r2SCAN meta-GGA gives Er2Ge2O7 in C2/m a ρ_calc of 6.47 g/cc and an E_hull (compound itself excluded from the hull) of 38 meV atom⁻¹. Experimentally, Er2Ge2O7 (P41212) has a density of 6.94 g/cm³ (single crystal, X-ray density, X-ray diffraction). optB86b-vdW predicts that rhombohedral AlPa2 in R-3m, #166 has a ρ_calc of 11.96 g/cc, an E_hull (compound itself excluded from the hull) of 146 meV atom⁻¹ and a N(E_F) of 1.56 per eV per atom. r2SCAN+rVV10 predicts that orthorhombic ordered Mg0.5Zn0.5Te in Pna21, #33 has a ρ_calc of 4.66 g/cc, an E_hull (compound itself excluded from the hull) of 17 meV atom⁻¹ and a cohesive energy per atom of 2.89 eV per atom. r2SCAN meta-GGA gives tetragonal FeCoCsO4 in I-4, #82 a ρ_calc of 3.75 g/cc, an E_hull (compound itself excluded from the hull) of 24 meV atom⁻¹ and a cohesive energy per atom of 4.59 eV per atom. GGA-PBE gives triclinic AgHZnP2O7 in P-1, #2 a ρ_calc of 4.080 g/cc, a mean nearest-neighbour distance of 1.558 Å, a unit-cell parameter a of 6.560 Å, a lattice constant b of 6.635 Å, a c-axis lattice parameter of 7.260 Å and a mean distance d_avg of the 9 nearest atoms from the Ag site of 2.723 Å. r2SCAN meta-GGA predicts that orthorhombic BaLiP7 in Ama2, #40 has a ρ_calc of 2.73 g/cc, an E_hull (compound itself excluded from the hull) of 39 meV atom⁻¹ and a cohesive energy per atom of 3.55 eV per atom. r2SCAN meta-GGA gives trigonal BiPbHg2Sr2 in P3m1, #156 (spin-paired calculation) a ρ_calc of 8.52 g/cc, a cohesive energy per atom of 2.20 eV per atom and a N(E_F) of 0.521 per eV per atom. GGA-PBE gives BaMg3Se4 in P63/mmc a ρ_calc of 4.51 g/cc, an E_hull (compound itself excluded from the hull) of 97 meV atom⁻¹ and a cohesive energy per atom of 3.48 eV per atom. r2SCAN meta-GGA predicts that orthorhombic Al2CoY in Cmcm, #63 has a ρ_calc of 4.75 g/cc, an E_hull (compound itself excluded from the hull) of 14 meV atom⁻¹, a cohesive energy per atom of 4.50 eV per atom and a N(E_F) of 0.74 per eV per atom. r2SCAN meta-GGA predicts that tetragonal AlRh2Mg in P4/mmm, #123 has a ρ_calc of 7.68 g/cc, an E_hull (compound itself excluded from the hull) of -15 meV atom⁻¹, a cohesive energy per atom of 4.94 eV per atom and a N(E_F) of 0.27 per eV per atom. r2SCAN+U predicts that Li4Fe5MoO10 in C2 has a ρ_calc of 4.88 g/cc and an E_hull (compound itself excluded from the hull) of 23 meV atom⁻¹. r2SCAN meta-GGA gives LaIrIn5 in P4/mmm (no spin) a ρ_calc of 8.87 g/cc, a cohesive energy per atom of 3.83 eV per atom and a N(E_F) of 0.328 per eV per atom. r2SCAN+rVV10 gives tetragonal ZnRu3Ba2P4 in P4/nmm, #129 a ρ_calc of 6.57 g/cc, an E_hull (compound itself excluded from the hull) of 172 meV atom⁻¹, a cohesive energy per atom of 4.89 eV per atom and a N(E_F) of 0.29 per eV per atom. r2SCAN meta-GGA gives rhombohedral SrSiF6 in R-3, #148 a ρ_calc of 4.11 g/cc, an E_hull (compound itself excluded from the hull) of -106 meV atom⁻¹ and a cohesive energy per atom of 5.28 eV per atom. r2SCAN+D4 gives WMo2Se6 in Cm a ρ_calc of 7.49 g/cc and an E_hull (compound itself excluded from the hull) of -2 meV atom⁻¹. GGA-PBE predicts that ZrTaSi in I4/mmm has a ρ_calc of 9.10 g/cc, a cohesive energy per atom of 7.01 eV per atom and a N(E_F) of 0.50 per eV per atom. r2SCAN+rVV10 gives orthorhombic RhO2H in P212121, #19 (spin-paired calculation) a ρ_calc of 6.95 g/cc and a cohesive energy per atom of 4.53 eV per atom. r2SCAN meta-GGA predicts that monoclinic Na3BP2 in P21/c, #14 has a ρ_calc of 1.73 g/cc, an E_hull (compound itself excluded from the hull) of 2 meV atom⁻¹ and a cohesive energy per atom of 3.18 eV per atom. Experimentally, Na3BP2 (P21/c) has a density of 1.696 g/cm³ (monoclinic, single crystal, X-ray density). r2SCAN+rVV10 predicts that 2H-PbI2 has a ρ_calc of 6.03 g/cc, an E_hull (compound itself excluded from the hull) of -732 meV atom⁻¹ and a cohesive energy per atom of 2.74 eV per atom. In experiments on PbI2 (P-3m1), the density is 6.2 g/cm³ (hexagonal, layered) and the cohesive energy is 2.02 eV per atom (heats of formation). r2SCAN+U+rVV10 predicts that tetragonal CrAsO4 in I41md, #109 has a ρ_calc of 5.55 g/cc and an E_hull (compound itself excluded from the hull) of -47 meV atom⁻¹. r2SCAN+U gives orthorhombic FeNaRbO3 in Cmcm, #63 a ρ_calc of 4.08 g/cc. r2SCAN+rVV10 gives rhombohedral Pt2KS3 in R-3m, #166 a ρ_calc of 6.46 g/cc, an E_hull (compound itself excluded from the hull) of -33 meV atom⁻¹ and a cohesive energy per atom of 4.51 eV per atom. In experiments on Pt2KS3 (phase not stated), the density is 6.44 g/cm³ (288 K). r2SCAN meta-GGA predicts that Na7(HPO4)2(PO4) in Pc has a ρ_calc of 2.42 g/cc, an E_hull (compound itself excluded from the hull) of 40 meV atom⁻¹ and a cohesive energy per atom of 4.55 eV per atom. r2SCAN+rVV10 gives BiMgO2Cl in P21/m a ρ_calc of 5.67 g/cc, an E_hull (compound itself excluded from the hull) of 92 meV atom⁻¹ and a cohesive energy per atom of 4.30 eV per atom. r2SCAN meta-GGA predicts that trigonal Be4B in P-3m1, #164 has a ρ_calc of 2.04 g/cc, an E_hull (compound itself excluded from the hull) of 346 meV atom⁻¹, a cohesive energy per atom of 3.96 eV per atom and a N(E_F) of 0.15 per eV per atom. When Be4B (tetragonal, P4/nmm) is measured, the density is 1.94 g/cm³ (theoretical density). r2SCAN meta-GGA gives cubic SnInIr in F-43m, #216 a ρ_calc of 11.07 g/cc, a cohesive energy per atom of 4.55 eV per atom and a N(E_F) of 0.50 per eV per atom. r2SCAN meta-GGA predicts that hexagonal SnHfB in P-6m2, #187 has a ρ_calc of 10.30 g/cc, a cohesive energy per atom of 5.87 eV per atom and a N(E_F) of 0.152 per eV per atom. r2SCAN meta-GGA predicts that triclinic AgTlF6 in P-1, #2 has a ρ_calc of 6.51 g/cc and a cohesive energy per atom of 2.83 eV per atom. r2SCAN+rVV10 gives monoclinic CuNa3F4 in Cm, #8 a ρ_calc of 3.45 g/cc, an E_hull (compound itself excluded from the hull) of 81 meV atom⁻¹ and a cohesive energy per atom of 3.90 eV per atom. r2SCAN meta-GGA gives trigonal Pd3K2Cs4C6 in P31m, #157 a ρ_calc of 3.99 g/cc, an E_hull (compound itself excluded from the hull) of 16 meV atom⁻¹ and a cohesive energy per atom of 4.20 eV per atom. r2SCAN meta-GGA predicts that orthorhombic InTh in Cmcm, #63 has a ρ_calc of 9.49 g/cc, an E_hull (compound itself excluded from the hull) of 23 meV atom⁻¹, a cohesive energy per atom of 4.56 eV per atom and a N(E_F) of 0.78 per eV per atom. r2SCAN meta-GGA gives UFe2SiC in Cmcm (no spin) a ρ_calc of 10.22 g/cc, a cohesive energy per atom of 5.61 eV per atom and a N(E_F) of 0.968 per eV per atom.